r2SCAN+U gives Sr<sub>4</sub>Ca<sub>4</sub>Mn<sub>7</sub>FeO<sub>24</sub> (Cm) a magnetisation of 0.19 T and a spin polarisation at Fermi level of 72 %.